Computed values

Formula & Symmetry & Functional & Result \\
\hline
LaCu$_2$ & P6/mmm, No. 191 & rSCAN & volume of the conventional unit cell (Z = 1) 61.96 Å³ \\
Cr$_2$Co$_3$ & I4/mmm, No. 139 & MEAM (force field) & volume of the unit cell (10 atoms) 112.5 Å³ \\
Pb$_2$CoZnO$_4$ & P4/mmm, No. 123 & DFT (PBEsol) & volume of the unit cell 117.5 Å³; number of atoms in the cell 8 \\
Ti3Pd3GeSi2 & Imm2 & DFT (PBEsol) & unit-cell volume 298.0 Å³; number of atoms in the cell 18; volume per atom 16.55 Å³ \\
MgZnO$_2$ & P3m1, No. 156 & SevenNet-0 (machine-learned potential) & unit-cell volume 98.51 Å³; number of formula units Z 2 \\
Ca$_4$H$_2$F$_2$BrCl$_3$ & Fmm2, No. 42 & rVV10 & unit cell volume 850.7 Å³; number of formula units Z 4 \\
Be$_3$ZnSe$_4$ & P$\bar{4}$3m, No. 215 & PET-MAD-S 1.6 (machine-learned potential) & unit cell volume 148.0 Å³; number of formula units Z 1 \\
NbRuGe & P-6m2 & DFT-LDA & cell volume (Z = 1) 44.53 Å³ \\
VCr & Imma & DFT (PBEsol) & cell volume 96.03 Å³; number of formula units Z 4 \\
L12 ScRh$_3$ & - & r2SCAN+rVV10 & volume of the unit cell (Z = 1) 58.51 Å³ \\
Nb$_4$Mo$_2$Si$_3$Ge & Immm, No. 71 & DFT (r2SCAN) & cell volume 621.9 Å³; number of atoms in the cell 40 \\
FeCoPtNi & Pmmm, No. 47 & PET-OMat-S (machine-learned potential) & unit-cell volume (4 atoms) 49.57 Å³ \\